First-principles data

[r²SCAN] Zn6TiHf [P4/mmm]: incompressibility = 111 GPa
[HSEsol] alpha-elemental chromium: spin moment per Cr atom = 3.06 μB; vs expt.: ordered moment 0.6 μB (bcc, for Cr, maximum of spin density wave)
[r2SCAN+U] LiInNpBr6 [P-31c]: absolute value of the spin moment μS at the Np site (SOC included) = 2.86 μB
[HSE06 with spin–orbit coupling] Bi6SeO12 [R-3], hole transport: Seebeck coefficient α for a doping density of 1e+18/cm³ at 900 K = 772 μV K⁻¹, Seebeck coefficient α for a doping density of 1e+19/cm³ at 900 K = 574 μV K⁻¹, Seebeck coefficient α for a doping density of 1e+20/cm³ at 900 K = 376 μV K⁻¹, Seebeck coefficient α for a doping density of 1e+21/cm³ at 900 K = 182 μV K⁻¹